Simulation summary

## SrTiO3 (P4mm)
revPBE results
cell volume V: 62.50 Å³
number of formula units Z: 1

## Ca10Ge16B6O51 (No. 32)
HSE06 hybrid DFT results
unit cell volume (166 atoms): 1889 Å³